DFT results

[r2SCAN] Zr3PdPt2Zn3In3 (Imm2), at 20 GPa: min. optical phonon freq. at Γ (imag. as negative) = 40.31 1/cm
[PET-MAD-S 1.6 (machine-learned potential)] B3N2P (C222): min. optical phonon freq. at Γ (imag. as negative) = 357.0 1/cm, lattice thermal conductivity (κxx + κyy + κzz)/3 at 300 K = 58.01 W/(m K), average κL at 300 K (isotopically pure) = 60.28 W/(m K)
[MACE-MPA-0+D3(BJ) (machine-learned potential)] Ba3HfSnPbO9 (P3m1): min. optical phonon freq. at Γ (imag. as negative) = 53.27 1/cm
[MACE-MPA-0 (machine-learned potential)] LuCuNiGe2 (I-4m2): min. optical phonon freq. at Γ (imag. as negative) = 68.10 1/cm
[PET-MAD-S 1.6 (machine-learned potential)] InGa2P2As (I-4m2): min. optical phonon freq. at Γ (imag. as negative) = 73.72 1/cm, lattice thermal conductivity (κxx + κyy + κzz)/3 at 300 K = 30.93 W/(m K), phonon thermal conductivity perpendicular to the c-axis at 300 K = 33.70 W/(m K), average κL at 300 K (isotopically pure) = 31.54 W/(m K)
[PBEsol] LaRhNiZn (R3m): min. optical phonon freq. at Γ (imag. as negative) = 71.61 1/cm, phonon-limited basal-plane resistivity at 300 K = 26.88 uOhm cm, phonon-limited resistivity along the c axis at 300 K = 60.95 uOhm cm, electron-phonon coupling constant λ = 0.520, electronic mean free path at T = 300 K = 4.131 nm
[r2SCAN] CmSi2 (I4_1/amd): min. optical phonon freq. at Γ (imag. as negative) = 78.78 1/cm
[PET-OMAD-S (machine-learned potential)] AgBiSTe (R3m): min. optical phonon freq. at Γ (imag. as negative) = 80.75 1/cm
[MACE-MPA-0 (machine-learned potential)] Ca7As3O2 (I4/mmm): min. optical phonon freq. at Γ (imag. as negative) = 55.60 1/cm
[r2SCAN] InGa5P6 (Pmm2): min. optical phonon freq. at Γ (imag. as negative) = 65.39 1/cm, lattice thermal conductivity (κxx + κyy + κzz)/3 at 300 K = 47.27 W/(m K), average κL at 300 K (isotopically pure) = 49.45 W/(m K)
[r2SCAN] Mg2AlBiO6 (R3): min. optical phonon freq. at Γ (imag. as negative) = 200.0 1/cm, orientationally averaged electronic relative permittivity εr,∞ = 4.239, long-wavelength index of refraction (isotropic average) = 2.059, birefringence Δn (ne − no) = 0.022
[PBEsol] CuSnBi (P6_3mc), under 1 GPa: min. optical phonon freq. at Γ (imag. as negative) = 38.21 1/cm
[r2SCAN] SrZnSeO5 (C2/c), lattice parameters set to SrZnTeO5 values: min. optical phonon freq. at Γ (imag. as negative) = -193.9 1/cm
[r2SCAN+D3(BJ)] MgH4O2Br2 (C2/m), lattice parameters set to MgH4O2I2 values: min. optical phonon freq. at Γ (imag. as negative) = 28.13 1/cm, orientationally averaged electronic relative permittivity εr,∞ = 2.320, long-wavelength index of refraction (isotropic average) = 1.523
[PET-OMAD-S (machine-learned potential)] LuBS3 (C2/m): min. optical phonon freq. at Γ (imag. as negative) = 74.57 1/cm
[HSE06] FrRb2Ag3As2 (R-3m), lattice parameters set to FrRb2Ag3Sb2 values: min. optical phonon freq. at Γ (imag. as negative) = 24.91 1/cm